crystal & theory & remark & static dielectric constant \\
\hline
a-SnO$_2$–Ga$_2$O$_3$–Al$_2$O$_3$ (68.4 mol% SnO$_2$, 26.3 mol% Ga$_2$O$_3$, 5.3 mol% Al$_2$O$_3$) & r2SCAN & a learned potential made the glass & 12.599 \\